First-principles data

AM05 gives zinc-blende LaN a unit cell volume (Z = 4) of 170.9 Å³.
PET-OMAD-S (machine-learned potential) predicts that In<sub>3</sub>As<sub>2</sub>Sb (space group #8) has a unit cell volume of 727.4 Å³, a number of atoms in the cell of 24 and a volume per atom of 30.31 Å³.
r²SCAN+rVV10 predicts that SnMo6Se8 (space group R-3) has a unit cell volume (hexagonal axes, Z = 3) of 939.2 Å³.
CHGNet 0.3.0 (machine-learned potential) gives double perovskite MgPb<sub>2</sub>TeO<sub>6</sub> (space group #225) a unit cell volume (Z = 4) of 526.4 Å³ and a volume per atom of 13.16 Å³.
r²SCAN+rVV10 predicts that LiNiRuF<sub>6</sub> (space group #149) has a unit cell volume of 94.41 Å³, a number of formula units Z of 1 and a volume per atom of 10.49 Å³.
r²SCAN+rVV10 predicts that La6Ge2Te3S (space group C2/m) has a unit cell volume of 753.6 Å³, a number of formula units Z of 2 and a volume per atom of 31.40 Å³.
DFT-r2SCAN predicts that PtAu5 (space group C2/m) has a unit cell volume (12 atoms) of 205.3 Å³ and a volume per atom of 17.11 Å³.
TM gives ZrTi2Ru (space group P4/mmm) a unit cell volume (Z = 1) of 67.86 Å³ and a volume per atom of 16.97 Å³.
DFT (LDA) predicts that Ta<sub>2</sub>NbSi<sub>6</sub> (space group #21) has a unit cell volume (18 atoms) of 253.9 Å³.
BEEF-vdW gives CaLa<sub>2</sub>Cd<sub>3</sub> (space group #123) a unit cell volume (Z = 1) of 184.6 Å³.
DFT-HSE06 gives Ba2SrSb2 (space group P-3m1) a unit cell volume (5 atoms) of 213.9 Å³.
MACE-MPA-0 (machine-learned potential) predicts that SnHgZn<sub>2</sub>Te<sub>2</sub>Se<sub>2</sub> (space group #1) has a unit cell volume (Z = 1) of 246.5 Å³ and a volume per atom of 30.81 Å³.
r²SCAN+rVV10 predicts that CsHf<sub>2</sub>Se<sub>3</sub>F<sub>3</sub> (space group #147) has a unit cell volume of 424.8 Å³ and a number of atoms in the cell of 18.
rev-vdW-DF2 gives NaMgAs (space group #129) a unit cell volume of 137.7 Å³ and a number of formula units Z of 2.
DFT-r2SCAN predicts that Cs<sub>2</sub>TcF<sub>6</sub> (space group #164) has a unit cell volume (Z = 1) of 168.2 Å³.
DFT-PBEsol gives CaCrMnP<sub>2</sub> (space group #119) a unit cell volume of 148.0 Å³ and a number of formula units Z of 2.